DFT results

Ca2 Rh3 Ru1 Si4 (space group P-4m2) was studied in r2SCAN meta-GGA, where its E above hull equals 2 meV per atom, its E<sub>coh</sub> per atom equals 5.53 eV per atom, its DOS at the Fermi level equals 0.33 per eV per atom, its bare linear specific-heat coefficient γ<sub>b</sub> equals 7.8 mJ/(mol K²) and its volumetric mass density equals 5.99 g/cm³.
Within r2SCAN meta-GGA, InAlWO6 (space group P-31c) is found to have a lattice vibrational entropy at 50 K of 8.1 J/(mol K), a lattice vibrational entropy at 100 K of 33.3 J/(mol K), a lattice vibrational entropy at 200 K of 92.7 J/(mol K), a lattice vibrational entropy at 298 K of 148.5 J/(mol K), a lattice vibrational entropy at 600 K of 278.1 J/(mol K) and a lattice vibrational entropy at 1000 K of 386.1 J/(mol K).
Au1 Pt1 Sc2 (space group P4/mmm) was studied in r2SCAN meta-GGA, where its E above hull equals 10 meV per atom, its E<sub>coh</sub> per atom equals 5.37 eV per atom, its DOS at the Fermi level equals 0.59 per eV per atom, its bare linear specific-heat coefficient γ<sub>b</sub> equals 5.60 mJ/(mol K²), its volumetric mass density equals 10.79 g/cm³ and its formation enthalpy with spin-orbit coupling equals -1.085 eV per atom.
Within r2SCAN meta-GGA, bulk Cu<sub>2</sub>Sb is found to have a (V<sub>compound</sub> − V<sub>elements</sub>)/V<sub>elements</sub> of -11.05 %, an enthalpy of formation from the elements of 8.58 kJ/mol, a reaction energy for formation from competing phases of 8.58 kJ/mol, a modulus of elasticity of 107.800 GPa, a B of 101.8 GPa and a polycrystalline shear modulus of 40.7 GPa.